Computed values

1. NiS$_2$ (space group P$\bar{3}$m1): r2SCAN+rVV10 (remark: doubtful) lattice constant c 4.874 Å
2. Ru$_2$Mo$_3$Cr (space group R$\bar{3}$m), +2.4% biaxial strain in the (11-20) plane: DFT (r2SCAN) lattice constant c 12.22 Å, density 9.975 g/cm³, mean distance to the nearest neighbour 2.632 Å, shortest distance from Cr to its first shell of neighbours 2.497 Å, longest distance from Cr to its first shell of neighbours 2.524 Å, strain normal to the (11-20) plane -1.850 %